Calculated properties

r2SCAN+rVV10 gives orthorhombic Rb<sub>2</sub>AgAlSb<sub>2</sub> [#72] a valence-band separation E<sub>v1</sub> − E<sub>v2</sub> of 0.10 eV.

DFT (r2SCAN) gives Ca2CeZrAs4 [P2/m] a valence-band separation E<sub>v1</sub> − E<sub>v2</sub> of 0.00 eV.

DFT (r2SCAN) predicts that PmTb2HoN4 [P2/m] has a valence-band separation E<sub>v1</sub> − E<sub>v2</sub> of 0.00 eV.

DFT (r2SCAN) predicts that tetragonal MgBeS<sub>2</sub> [#122] has a valence-band separation E<sub>v1</sub> − E<sub>v2</sub> of 0.01 eV.

r2SCAN+rVV10 predicts that SnSbS2Cl [P21/m] has a valence-band separation E<sub>v1</sub> − E<sub>v2</sub> of 0.17 eV.

DFT (r2SCAN) gives monoclinic InNbO<sub>4</sub> [#12] a valence-band separation E<sub>v1</sub> − E<sub>v2</sub> of 0.05 eV.

r2SCAN+rVV10 gives tetragonal Fr<sub>2</sub>TaOCl<sub>5</sub> [#107] a valence-band separation E<sub>v1</sub> − E<sub>v2</sub> of 0.00 eV.

r2SCAN+rVV10 gives tetragonal Hg<sub>2</sub>Cd<sub>2</sub>ZnSe<sub>5</sub> [#119] a valence-band separation E<sub>v1</sub> − E<sub>v2</sub> of 0.00 eV.

DFT (r2SCAN) predicts that rhombohedral Ba<sub>2</sub>BiNbO<sub>6</sub> [#148] has a valence-band separation E<sub>v1</sub> − E<sub>v2</sub> of 1.52 eV.

r2SCAN+rVV10 predicts that C18H9Cl2N3O3 [P-1] has a valence-band separation E<sub>v1</sub> − E<sub>v2</sub> of 0.03 eV.

DFT (r2SCAN) predicts that monoclinic Nd<sub>2</sub>MgSnO<sub>6</sub> [#14] has a valence-band separation E<sub>v1</sub> − E<sub>v2</sub> of 0.00 eV.

DFT (r2SCAN) predicts that SiS2 [Pna21] has a valence-band separation E<sub>v1</sub> − E<sub>v2</sub> of 0.00 eV.

DFT (r2SCAN) gives triclinic KH<sub>3</sub>As<sub>4</sub>O<sub>12</sub> [#1] a valence-band separation E<sub>v1</sub> − E<sub>v2</sub> of 0.02 eV.

DFT (r2SCAN) predicts that monoclinic Li<sub>2</sub>ZrSn<sub>3</sub>S<sub>6</sub> [#12] has a valence-band separation E<sub>v1</sub> − E<sub>v2</sub> of 0.98 eV.

DFT (r2SCAN) predicts that HoPS [Pnma] has a valence-band separation E<sub>v1</sub> − E<sub>v2</sub> of 0.00 eV.

r2SCAN+rVV10 gives tetragonal Cs<sub>2</sub>Mg<sub>2</sub>BiP [#99] a valence-band separation E<sub>v1</sub> − E<sub>v2</sub> of 0.00 eV.

DFT (r2SCAN) gives orthorhombic CsLiMo<sub>3</sub>O<sub>10</sub> [#62] a valence-band separation E<sub>v1</sub> − E<sub>v2</sub> of 0.00 eV.

DFT (r2SCAN) gives monoclinic Ba<sub>2</sub>ReO<sub>5</sub>(OH) [#8] a valence-band separation E<sub>v1</sub> − E<sub>v2</sub> of 0.16 eV.

DFT (r2SCAN) gives trigonal PrNdO<sub>2</sub>S [#156] a valence-band separation E<sub>v1</sub> − E<sub>v2</sub> of 0.00 eV.

r2SCAN+rVV10 predicts that monoclinic K<sub>2</sub>Sn<sub>3</sub>Br<sub>8</sub> [#12] has a valence-band separation E<sub>v1</sub> − E<sub>v2</sub> of 0.05 eV.

r2SCAN+rVV10 gives trigonal PmH<sub>2</sub>Br [#164] a valence-band separation E<sub>v1</sub> − E<sub>v2</sub> of 1.55 eV.

DFT (r2SCAN) gives tetragonal KNaNdTaO<sub>5</sub> [#129] a valence-band separation E<sub>v1</sub> − E<sub>v2</sub> of 0.38 eV.

r2SCAN+rVV10 predicts that monoclinic C<sub>9</sub>H<sub>10</sub>N<sub>2</sub> [#4] has a valence-band separation E<sub>v1</sub> − E<sub>v2</sub> of 0.13 eV.

DFT (r2SCAN) predicts that monoclinic LuAsP<sub>4</sub> [#11] has a valence-band separation E<sub>v1</sub> − E<sub>v2</sub> of 0.13 eV.

r2SCAN+rVV10 predicts that NbBr2F2 [Immm] has a valence-band separation E<sub>v1</sub> − E<sub>v2</sub> of 0.98 eV.

DFT (r2SCAN) gives monoclinic LiTlSrO<sub>3</sub> [#11] a valence-band separation E<sub>v1</sub> − E<sub>v2</sub> of 0.06 eV.

r2SCAN+rVV10 predicts that tetragonal CsK<sub>2</sub>AsS<sub>4</sub> [#121] has a valence-band separation E<sub>v1</sub> − E<sub>v2</sub> of 0.00 eV.

r2SCAN+rVV10 predicts that Sn3As2Te2S4 [R-3m] has a valence-band separation E<sub>v1</sub> − E<sub>v2</sub> of 0.47 eV.

DFT (r2SCAN) gives monoclinic LaMoBO<sub>6</sub> [#14] a valence-band separation E<sub>v1</sub> − E<sub>v2</sub> of 0.00 eV.

r2SCAN+rVV10 gives monoclinic Tl<sub>2</sub>Ag<sub>2</sub>ZrSe<sub>4</sub> [#12] a valence-band separation E<sub>v1</sub> − E<sub>v2</sub> of 0.18 eV.

DFT (r2SCAN) predicts that rhombohedral KNF<sub>6</sub> [#166] has a valence-band separation E<sub>v1</sub> − E<sub>v2</sub> of 0.00 eV.

r2SCAN+rVV10 predicts that triclinic CdCl<sub>6</sub> [#2] has a valence-band separation E<sub>v1</sub> − E<sub>v2</sub> of 0.02 eV.